compound  symmetry  method  interband ε2 (3 eV)  interband ε2 (5 eV)
PtSr  Pnma, orthorhombic  r²SCAN  11  5.3
Gd$_{3}$OZn  Pm-3m, cubic  r²SCAN  11  5.3